Computed values

Ag3MgSr4 (Pmm2) | r2SCAN meta-GGA | interband ε2 (3 eV): 2.9 | interband ε2 (5 eV): 2.4
Co3Mg2O8 (P-1) | r2SCAN+U | mean phonon frequency (Mg): 290 cm-1 | mean phonon frequency (Co): 364 cm-1 | mean phonon frequency (O): 498 cm-1
LaGaIn2O6 (R-3) | SevenNet-l3i5 (machine-learned potential) | lowest optical phonon at the zone centre (negative if imaginary): 94.36 cm⁻¹
monoclinic CoGe(001)/cubic HoTe(100) | r2SCAN+rVV10 | work of separation: 2.47 J/m² | shortest distance across: 2.49 Å | contact potential: 0.88 eV